Nb6CuGa (space group Pm-3) by r2SCAN meta-GGA → shear modulus of elasticity 61.2 GPa, elastic modulus 164 GPa, Poisson coefficient 0.34, D_calc 8.48 g/cc, bulk modulus −V(∂P/∂V) 175 GPa, elastic anisotropy (universal index) 0.65
HfTiC2 (space group P4/mmm) by r2SCAN meta-GGA → shear modulus of elasticity 190 GPa, elastic modulus 454 GPa, Poisson coefficient 0.19, D_calc 9.11 g/cc, bulk modulus −V(∂P/∂V) 247 GPa, elastic anisotropy (universal index) 0.01
zinc zirconate (space group R-3c) by r2SCAN meta-GGA → shear modulus of elasticity 81.5 GPa, elastic modulus 215 GPa, Poisson coefficient 0.32, D_calc 5.65 g/cc, bulk modulus −V(∂P/∂V) 187 GPa, elastic anisotropy (universal index) 0.22
LiHg3 (space group P63/mmc) by r2SCAN meta-GGA → shear modulus of elasticity 9 GPa, elastic modulus 23 GPa
Mg2HfIn4 (space group Cmmm) by r2SCAN meta-GGA → shear modulus of elasticity 31.9 GPa, elastic modulus 81.3 GPa, Poisson coefficient 0.28, D_calc 6.78 g/cc, bulk modulus −V(∂P/∂V) 60.2 GPa, elastic anisotropy (universal index) 0.31
Tl2UTe2O8 (space group P-1) by r2SCAN meta-GGA → shear modulus of elasticity 14.3 GPa, elastic modulus 34.7 GPa, Poisson coefficient 0.22, D_calc 7.02 g/cc, bulk modulus −V(∂P/∂V) 15.8 GPa, elastic anisotropy (universal index) 2.6
PaPt3B2 (space group Cmmm) by r2SCAN meta-GGA → shear modulus of elasticity 70 GPa, elastic modulus 190 GPa
Y23Ir20 (space group P-3m1) by r2SCAN meta-GGA → shear modulus of elasticity 48 GPa, elastic modulus 125 GPa